WIr₂Ga [P4/mmm] by MS-B86bl -> D(E) averaged from about 0.4 eV below to about 0.4 eV above EF 0.365 states/eV per atom
NbS (niobium monosulfide) [P3m1], Ag_Nb, 1 in 18 by r2SCAN+SOC -> D(E) averaged from about 0.4 eV below to about 0.4 eV above EF 0.545 states/eV per atom
As₂S₃O₂ [C2/c] by LDA (remark: doubtful) -> D(E) averaged from about 0.4 eV below to about 0.4 eV above EF 0.286 states/eV per atom
HfTaNbTe₆ [Cm] by SOGGA -> D(E) averaged from about 0.4 eV below to about 0.4 eV above EF 0.553 states/eV per atom
La₂Pt₃AgGe₄ [P-4m2], Ge_Pt× (5-fold site), 30-atom cell by OFR2 -> D(E) averaged from about 0.4 eV below to about 0.4 eV above EF 0.422 states/eV per atom
Zr₄In₂AlGa [Cmmm], -1% biaxial strain in the (001) plane by HSE (remark: doubtful: the average over energy may be far from the value at the Fermi level itself, and can even change the other way) -> D(E) averaged from about 0.4 eV below to about 0.4 eV above EF 0.506 states/eV per atom
Mg3Al [Fmmm] by LDA -> D(E) averaged from about 0.4 eV below to about 0.4 eV above EF 0.389 states/eV per atom
Ca₃PdIn₃Ge₂ [P31m] by r2SCAN-L -> D(E) averaged from about 0.4 eV below to about 0.4 eV above EF 0.337 states/eV per atom
cubic perovskite BaNbO₃ [Pm-3m], As_Nb, 1 in 7 by r²SCAN -> D(E) averaged from about 0.4 eV below to about 0.4 eV above EF 0.208 states/eV per atom
Sc₂Rh₆B [Fm-3m], V_Sc×, 36-atom cell by r²SCAN -> D(E) averaged from about 0.4 eV below to about 0.4 eV above EF 0.760 states/eV per atom
In₃GaN₂As₂ [Amm2], N_As×, 32-atom cell by r²SCAN -> D(E) averaged from about 0.4 eV below to about 0.4 eV above EF 0.110 states/eV per atom
Sc₃GeN [Cmcm] by GGA-PBEsol -> D(E) averaged from about 0.4 eV below to about 0.4 eV above EF 0.707 states/eV per atom
YLu₃Sb₂Te₂ [Cm] by r²SCAN -> D(E) averaged from about 0.4 eV below to about 0.4 eV above EF 0.381 states/eV per atom, maximum zone-centre vibrational frequency of the computational cell 171.0 1/cm, alloy formation enthalpy from the R-3m parent compounds Y₂SbTe and Lu₂SbTe 0.025 meV atom⁻¹
HfZn₈ [I4/mmm], Cᵢ×, 27-atom cell by HSE -> D(E) averaged from about 0.4 eV below to about 0.4 eV above EF 0.271 states/eV per atom
Zr₂TiMnAl₃ [P6mm] by r²SCAN (remark: doubtful) -> D(E) averaged from about 0.4 eV below to about 0.4 eV above EF 0.549 states/eV per atom, spin polarisation near the Fermi level 25.26 %, maximum zone-centre vibrational frequency of the computational cell 463.0 1/cm, largest atomic spin magnetic moment 3.486 Bohr magnetons
Pd₃MgIn₂ [P-3m1] by AM05 -> D(E) averaged from about 0.4 eV below to about 0.4 eV above EF 0.354 states/eV per atom, alloy formation enthalpy from the Pm-3m parent compounds PdIn and PdMg -47.58 meV atom⁻¹